Calculated properties

formula; space group; method; volume [Å3/atom]
triclinic AgCeCl₈Na₂; P-1; r²SCAN+rVV10; 26.2